{"compound": "lanthanum palladium boride La2Pd8B", "space_group": "#38", "method": "DFT (r2SCAN)", "G [GPa]": 36.5, "elastic modulus [GPa]": 100, "Poisson ratio (ν)": 0.37, "density [g/cm³]": 9.70, "bulk modulus [GPa]": 131, "universal anisotropy index A^U": 1.1}
{"compound": "intermetallic DyHg3", "space_group": "#194", "method": "DFT (r2SCAN)", "G [GPa]": 19.1, "elastic modulus [GPa]": 52.7, "Poisson ratio (ν)": 0.38, "density [g/cm³]": 13.7, "bulk modulus [GPa]": 71.2, "universal anisotropy index A^U": 0.48}
{"compound": "Ti2FeRu3Rh2B2", "space_group": "Pbam", "method": "DFT (r2SCAN)", "G [GPa]": 133, "elastic modulus [GPa]": 341}
{"compound": "RhPdBe2", "space_group": "Fm-3m", "method": "DFT-PBEsol", "G [GPa]": 113, "elastic modulus [GPa]": 288}